* Bi2Te2O5(TeO3)2 (P21/c), Bi vacancy, site 4e at 0.14 0.12 0.08, in the growth that favours it most: r2SCAN with HSE06 band edges formation energy with Fermi level at valence band top (charge +3) 1.94 eV, formation energy with Fermi level at valence band top (charge +2) 1.57 eV, formation energy with Fermi level at valence band top (charge +1) 2.44 eV, formation energy with Fermi level at valence band top (charge 0) 3.88 eV, formation energy with Fermi level at valence band top (charge -1) 4.81 eV, formation energy with Fermi level at valence band top (charge -2) 6.62 eV
* CuMgP (Pnma, #62), lithium replacing magnesium (Li_Mg), in the growth limit that most favours this defect: r2SCAN with HSE06 band edges formation energy with Fermi level at valence band top (charge 0) 0.10 eV, formation energy with Fermi level at valence band top (charge -1) 0.11 eV
* GaCuSeS (I2_12_12_1, #24), sulfur on the selenium site (S_Se), in the growth limit that most favours this defect: r2SCAN with HSE06 band edges formation energy with Fermi level at valence band top (charge 0) 0.00 eV
* ordered MgSn0.5Si0.5P2 (I-4, #82), tin on the magnesium site (Sn_Mg), 2a position (0, 0, 0), optimal growth conditions for forming this defect: r2SCAN with HSE06 band edges formation energy with Fermi level at valence band top (charge +2) -1.61 eV, formation energy with Fermi level at valence band top (charge 0) 1.75 eV
* ordered Cd0.5Zn0.5S (Pmc2_1, #26), vacant zinc site (Va_Zn), in the growth limit that most favours this defect: r2SCAN with HSE06 band edges (remark: further charges may be stable) formation energy with Fermi level at valence band top (charge +4) 1.64 eV, formation energy with Fermi level at valence band top (charge +3) 1.40 eV, formation energy with Fermi level at valence band top (charge +2) 1.24 eV, formation energy with Fermi level at valence band top (charge +1) 2.08 eV, formation energy with Fermi level at valence band top (charge 0) 2.55 eV, formation energy with Fermi level at valence band top (charge -1) 3.20 eV
* MgSeO4 (Pnma, #62), sulfur replacing oxygen (S_O), Wyckoff position 4c at (0.12, 0.25, 0.79), chemical potentials set by the host's decomposition phases: r2SCAN with HSE06 band edges (remark: further charges may be stable) formation energy with Fermi level at valence band top (charge +2) 3.61 eV, formation energy with Fermi level at valence band top (charge +1) 5.21 eV, formation energy with Fermi level at valence band top (charge 0) 7.25 eV
* InAlSb2 (I-42d), Al on In's site, in the growth that favours it most: r2SCAN+rVV10 with HSE06 band edges formation energy with Fermi level at valence band top (charge 0) 0.06 eV
* zinc-blende GaAs (F-43m), interstitial W, in the growth that favours it most: r2SCAN with HSE06 band edges formation energy with Fermi level at valence band top (charge +4) 4.95 eV, formation energy with Fermi level at valence band top (charge +2) 3.96 eV, formation energy with Fermi level at valence band top (charge +1) 4.32 eV, formation energy with Fermi level at valence band top (charge 0) 5.17 eV
* Cu2HgO4 (I41/a), interstitial H, in equilibrium with the phases into which the crystal would decompose: r2SCAN with HSE06 band edges (remark: further charges may be stable) formation energy with Fermi level at valence band top (charge +1) -0.26 eV
* ZnBa2F6 (I4/mmm, #139), oxygen replacing fluorine (O_F), Wyckoff position 4c at (0, 0.5, 0), growth conditions giving the defect its lowest formation energy: r2SCAN with HSE06 band edges formation energy with Fermi level at valence band top (charge 0) 1.98 eV, formation energy with Fermi level at valence band top (charge -1) 4.49 eV
* keutschite (Cu2AgAsS4), copper on the silver site (Cu_Ag), in the growth limit that most favours this defect: r2SCAN with HSE06 band edges formation energy with Fermi level at valence band top (charge 0) 0.20 eV
* MgCaBaAsP (Cmc2_1, #36), lithium replacing calcium (Li_Ca), in the growth limit that most favours this defect: r2SCAN+rVV10 with HSE06 band edges formation energy with Fermi level at valence band top (charge 0) 1.30 eV, formation energy with Fermi level at valence band top (charge -1) 1.33 eV
* rock-salt PbSe, thallium replacing lead (Tl_Pb), in the growth limit that most favours this defect: r2SCAN+rVV10 with HSE06 band edges formation energy with Fermi level at valence band top (charge 0) 0.18 eV, formation energy with Fermi level at valence band top (charge -1) 0.18 eV
* SnCdCu2Te4 (I-42m, #121), vacant cadmium site (Va_Cd), in the growth limit that most favours this defect: r2SCAN+rVV10 with HSE06 band edges (remark: further charges may be stable) formation energy with Fermi level at valence band top (charge 0) 1.33 eV, formation energy with Fermi level at valence band top (charge -1) 1.37 eV, formation energy with Fermi level at valence band top (charge -2) 1.51 eV
* WBa2O3F4 (Cc, #9), sulfur replacing fluorine (S_F), 4a position (0.46, 0.17, 0.19), optimal growth conditions for forming this defect: r2SCAN with HSE06 band edges (remark: further charges may be stable) formation energy with Fermi level at valence band top (charge +3) -5.42 eV, formation energy with Fermi level at valence band top (charge 0) 2.43 eV, formation energy with Fermi level at valence band top (charge -1) 5.63 eV
* Rb3Tl2I5 (C2/m), Pb on Tl's site, in the growth that favours it most: r2SCAN+rVV10 with HSE06 band edges formation energy with Fermi level at valence band top (charge +1) -1.59 eV, formation energy with Fermi level at valence band top (charge 0) 1.29 eV, formation energy with Fermi level at valence band top (charge -1) 4.23 eV, formation energy with Fermi level at valence band top (charge -2) 7.87 eV, formation energy with Fermi level at valence band top (charge -3) 11.95 eV